Computed values

Pd₃Sb₄ in C2/m, no. 12; SevenNet-0 (machine-learned potential); cell volume V (Z = 2): 308.5 Å³
TiPd₃Si₃ in P6̄2m, no. 189; r2SCAN meta-GGA; cell volume V: 895.2 Å³; number of formula units Z: 9